Simulation summary

Pd7Se2 (P21/c, monoclinic) was studied in DFT (r2SCAN), where its conventional cell volume (18 atoms) equals 284.6 Å³.

Within DFT (PBEsol), Be2Si2SbAs3 (C2, monoclinic) is found to have a unit cell volume of 321.6 Å³, a number of formula units Z of 2 and a volume per atom of 20.10 Å³.

CuPd2In3 (P4/mmm) was studied in rVV10, where its cell volume V equals 110.2 Å³, its number of formula units Z equals 1 and its volume per atom equals 18.37 Å³.

InNaClI (P4/mmm, tetragonal) was studied in DFT (PBEsol), where its conventional cell volume equals 131.9 Å³ and its number of atoms in the cell equals 4.

Within MACE-MPA-0 (machine-learned potential), ZnGeSi2N4 (I-4, tetragonal) is found to have a unit cell volume (Z = 2) of 185.2 Å³.

KNa3Nb4O12 (Im-3m) was studied in hybrid DFT (HSE06), where its cell volume equals 490.3 Å³, its number of formula units Z equals 2 and its volume per atom equals 12.26 Å³.

CaSiF6 (R-3) was studied in PET-MAD-S 1.6 (machine-learned potential), where its cell volume (hexagonal axes) equals 320.5 Å³ and its number of formula units Z equals 3.

Ir3Co (Pm-3m, cubic) was studied in MS2, where its cell volume equals 52.32 Å³, its number of atoms in the cell equals 4 and its volume per atom equals 13.08 Å³.

Mg2Zn2Na (I4/mmm, tetragonal) was studied in PET-OMat-S (machine-learned potential) (remark: doubtful: it relaxed to a cell whose proportions differ from the given one's by over 8%), where its unit cell volume (10 atoms) equals 227.6 Å³ and its volume per atom equals 22.76 Å³.

Within r2SCAN+rVV10, Nb5Si3 (I4/mcm, tetragonal) is found to have a unit cell volume (32 atoms) of 512.3 Å³ and a volume per atom of 16.01 Å³.

Within SevenNet-l3i5 (machine-learned potential), Ti2CuIn (P4/mmm) is found to have a cell volume of 67.01 Å³, a number of atoms in the cell of 4 and a volume per atom of 16.75 Å³.

Ag2CsH3 (P-62m, hexagonal) was studied in DFT (r2SCAN), where its unit cell volume equals 126.0 Å³, its number of formula units Z equals 1 and its volume per atom equals 21.00 Å³.

Within DFT (r2SCAN), Pt2PdNiSi4 (Pm) is found to have a volume of the unit cell of 113.9 Å³ and a number of atoms in the cell of 8.

Ni4Co3Si13As (R3, rhombohedral) was studied in DFT (r2SCAN), where its unit-cell volume (hexagonal axes) equals 812.1 Å³ and its number of atoms in the cell equals 63.

Within DFT (PBEsol), BV2 (P-3m1, trigonal) is found to have a unit cell volume of 33.25 Å³ and a number of formula units Z of 1.

Within PBE+D3(BJ), In3AlTeSe3 (P3m1) is found to have a cell volume V of 232.2 Å³ and a number of formula units Z of 1.

CrS2 (Fd-3m) was studied in PET-OMat-S (machine-learned potential), where its conventional cell volume (48 atoms) equals 859.8 Å³ and its volume per atom equals 17.91 Å³.

ordered Hf0.75Zr0.25Se2 (Pmm2, orthorhombic) was studied in SevenNet-0 (machine-learned potential), where its cell volume (12 atoms) equals 282.8 Å³ and its volume per atom equals 23.57 Å³.

CuAl2AsTe2 (I-4m2) was studied in LDA+U, where its unit cell volume (Z = 2) equals 299.6 Å³.

PtPdCo4Ni2 (Pm, monoclinic) was studied in hybrid DFT (HSE06) (remark: doubtful), where its cell volume (8 atoms) equals 103.7 Å³.

PdBa2O2Cl2 (I4/mmm, tetragonal) was studied in HSEsol, where its unit cell volume (14 atoms) equals 277.6 Å³.

Within PET-OMAD-S (machine-learned potential), SrAg4 (I4/mmm) is found to have a unit cell volume (Z = 2) of 222.4 Å³.

Mg3Sb2 (C2/m, monoclinic) was studied in DFT (PBE), where its unit-cell volume equals 264.4 Å³ and its number of formula units Z equals 2.

Within r2SCAN+rVV10, PbSe (Cmcm, orthorhombic) is found to have a volume of the conventional unit cell of 227.4 Å³ and a number of atoms in the cell of 8.

CuPtWNb (Pmm2, orthorhombic) was studied in DFT (PBEsol), where its unit cell volume (4 atoms) equals 59.19 Å³.

Within DFT (PBEsol), Pd2EuSi2 (I4/mmm, tetragonal) is found to have a unit-cell volume (Z = 2) of 172.5 Å³.

Within DFT (r2SCAN), VI2 (Fd-3m, cubic) is found to have a volume of the unit cell of 1605 Å³ and a number of formula units Z of 16.

RbBiHf2O6 (Amm2) was studied in HSEsol, where its unit-cell volume equals 280.4 Å³, its number of formula units Z equals 2 and its volume per atom equals 14.02 Å³.

Within rVV10, TaWSe4 (P-3m1) is found to have a conventional cell volume (Z = 2) of 265.3 Å³ and a volume per atom of 22.11 Å³.

Within PET-OMAD-S (machine-learned potential), FeSbTe (P21/c, monoclinic) is found to have a unit-cell volume of 238.5 Å³ and a number of formula units Z of 4.

Within r2SCAN+rVV10, Te3Se (Im-3m, cubic) is found to have a unit-cell volume (8 atoms) of 234.8 Å³.

Within MACE-MPA-0 (machine-learned potential), Sr4As2O (I4mm) is found to have a unit cell volume (Z = 2) of 390.5 Å³.